Formula & Method & Remark & Result \\
\hline
In$_{2}$AsP(001)–PtGe$_{2}$ interface & r²SCAN with HSE06 band edges & this method failed a lab check: a barrier's change between two contacts on one III–V crystal; this method failed a lab check: a barrier's change between two nitrides or other such compounds on Si or Ge & Φ$_{Bn}$ 0.191 eV; Φ$_{Bp}$ 0.560 eV \\
diamond(111)–PdCu interface & r²SCAN with HSE06 band edges & this method failed its lab check & Φ$_{Bn}$ 4.10 eV; Φ$_{Bp}$ 1.20 eV \\
V$_{3}$Sb(100) (Pm$\bar{3}$n) on MgF$_{2}$(110) (P4$_{2}$/mnm) & r²SCAN+rVV10 with HSE06 band edges & this method failed a lab check: a barrier's change between two metals on one substrate & Φ$_{Bn}$ 2.20 eV; Φ$_{Bp}$ 7.43 eV \\
Hf$_{0.6}$Mg$_{0.4}$O$_{1.6}$ on GaN & r²SCAN with hybrid band edges & a learned potential made the glass; this method failed a lab check: barrier for electrons & CBO (barrier for electrons) 1.789 eV \\
ThP(100) (Fm$\bar{3}$m) on CdS(10$\bar{1}$0) (P6$_{3}$mc) & r²SCAN+rVV10 with HSE06 band edges & this method failed a lab check: a barrier's change between two metals on one substrate & Φ$_{Bn}$ 0.13 eV; Φ$_{Bp}$ 2.06 eV \\
La(0001) (P6$_{3}$/mmc) on MgGeO$_{3}$(11$\bar{1}$) (C2/c) & r²SCAN+rVV10 with HSE06 band edges & this method failed a lab check: a barrier's change between two metals on one substrate & Φ$_{Bn}$ 0.47 eV; Φ$_{Bp}$ 4.12 eV \\
CdS(000$\bar{1}$)–Zr$_{2}$Ga interface & r²SCAN with HSE06 band edges & this method failed its lab check & Φ$_{Bn}$ 0.15 eV; Φ$_{Bp}$ 2.01 eV \\
AlGaN$_{2}$(0001)–Rh$_{2}$Sb interface & r²SCAN with HSE06 band edges & this method failed its lab check & Φ$_{Bn}$ 1.48 eV; Φ$_{Bp}$ 2.70 eV \\
TbAs(100) (Fm$\bar{3}$m) on SrS(100) (Fm$\bar{3}$m) & r²SCAN+rVV10 with HSE06 band edges & this method failed a lab check: a barrier's change between two metals on one substrate; 4f levels left out & Φ$_{Bn}$ 0.953 eV; Φ$_{Bp}$ 2.46 eV \\
Ti$_{2}$InN(10$\bar{1}$0) (P6$_{3}$/mmc) on MgF$_{2}$(100) (P4$_{2}$/mnm) & r²SCAN+rVV10 with HSE06 band edges & this method failed a lab check: a barrier's change between two metals on one substrate & Φ$_{Bn}$ 2.13 eV; Φ$_{Bp}$ 7.51 eV \\
Si(111)–Gd$_{3}$Si$_{5}$ interface & r²SCAN with HSE06 band edges & this method failed its lab check; 4f levels left out & Φ$_{Bn}$ 0.24 eV; Φ$_{Bp}$ 0.88 eV \\
Co(110) (Fm$\bar{3}$m) on TiS$_{3}$(001) (P2$_{1}$/m) & r²SCAN+rVV10 with HSE06 band edges & this method failed a lab check: a barrier's change between two metals on one substrate & Φ$_{Bn}$ 0.19 eV; Φ$_{Bp}$ 0.89 eV \\
Pt$_{2}$Si(112) (I4/mmm) on HfSiO$_{4}$(101) (I4$_{1}$/amd) & r²SCAN+rVV10 with HSE06 band edges & this method failed a lab check: a barrier's change between two metals on one substrate & Φ$_{Bn}$ 3.86 eV; Φ$_{Bp}$ 3.43 eV \\
NbB$_{2}$(11$\bar{2}$0) (P6/mmm) on SiO$_{2}$(10$\bar{1}$0) (P3$_{2}$21) & r²SCAN+rVV10 with HSE06 band edges & this method failed a lab check: a barrier's change between two metals on one substrate & Φ$_{Bn}$ 3.43 eV; Φ$_{Bp}$ 4.43 eV \\